First-principles data

At the HSE06 with independent particles level, wurtzite-stannite Cu<sub>2</sub>CdSiS<sub>4</sub> shows an independent-particle optical dielectric constant from the HSE06 band structure of 5.78 and a linear absorption coefficient at a wavelength of 248 nm from HSE06 hybrid-functional bands of 58.18 per μm.